First-principles data

With r2SCAN+rVV10 with HSE06 band edges, we obtain for a hydrogen interstitial (H_i) in Cd4BeSe5 in I-4, tetragonal an ε(+/-) − Ev of 1.55 eV and an Ec − ε(+/-) of 0.42 eV.